Calculated properties

Within r²SCAN+rVV10 shifted to the HSE06 gap, BiCaLi [#62] is found to have a calculated offset of the absorption onset above the band gap of 0.64 eV, a direct optical absorption onset E_onset at 10 μm⁻¹ of 2.16 eV, a direct absorption coefficient at 589 nm of 8.6 per μm and an ideal solar cell efficiency for a 0.5 μm thick absorber with direct absorption only of 17.4 %.
MnHfSi [#189] was studied in r2SCAN, where its incompressibility equals 141 GPa.
BaCd2P2 [P-3m1] was studied in r²SCAN+rVV10 shifted to the HSE06 gap, where its RI (long-wavelength limit) equals 3.14, its electronic dielectric constant equals 9.88, its n at 589 nm equals 3.81, its birefringence in the long-wavelength limit equals 0.064, its birefringence at 589 nm equals 0.015 and its direct optical absorption onset E_onset at 1 μm⁻¹ equals 1.61 eV.
Within r²SCAN+U, Cu3KCl6 [#12] is found to have a magnetic moment per atom of 0.00 Bohr magnetons per atom.
Within r2SCAN, GaCo2Y [#166] is found to have a reflectance at 450 nm of 48 %, a reflectance at 550 nm of 55 %, a reflectance at 633 nm of 58 % and a reflectance at 650 nm of 57 %.
Os2NiNa3O9 [#164] was studied in r²SCAN+U, where its density of states at the Fermi level with spin-orbit coupling equals 0.27 per eV per atom.
C6H10Cl6N4Sn [#14] was studied in r²SCAN+rVV10, where its tin 5s occupation number per atom equals 1.1, its VBM-referenced center of mass of the occupied Sn 5s partial DOS equals -7.99 eV, its tin 5p occupation number per atom equals 1.1, its VBM-referenced center of mass of the occupied Sn 5p partial DOS equals -3.25 eV, its carbon 2p occupation number per atom equals 2.7 and its VBM-referenced center of mass of the occupied C 2p partial DOS equals -4.91 eV.
Within r2SCAN, VNb4Si3 [#140] is found to have a volume per atom of 15.3 Å^3/atom.
Ga2InAs2Sb [#8] was studied in r2SCAN (remark: doubtful: the gap is so narrow that the bands may be inverted), where its electron band mass equals 0.02 mₑ.
Sc2YSe4 [#10] was studied in r2SCAN, where its resistivity × MFP, worst axis equals 31.7 ×10⁻¹⁶ Ω m².
Within r2SCAN, Ca7Si3N2 [#10] is found to have a Ca 3d partial density of states at the Fermi level per eV per Ca atom of 0.096, a Si 3p partial density of states at the Fermi level per eV per Si atom of 0.41 and a N 2p partial density of states at the Fermi level per eV per N atom of 0.041.
Within PBEsol, In3P2As [#21] is found to have an arithmetic mean of the Voigt and Reuss shear moduli of 30.27 GPa, a VRH-averaged elastic modulus E of 78.27 GPa, a ν_H of 0.293, a theoretical Vickers hardness (H_v, empirical model) of 4.571 GPa and a speed of sound (longitudinal, polycrystalline) of 4.514 km s⁻¹.